formula & symmetry & system & method & E_ads of OH (HSE06) [eV] \\
\hline
Cu4Mg4NiO9(80-1) surface & C2/m & slab: large & the study of adsorption in HSE06 (starting from r2SCAN's structures) & 1.74 \\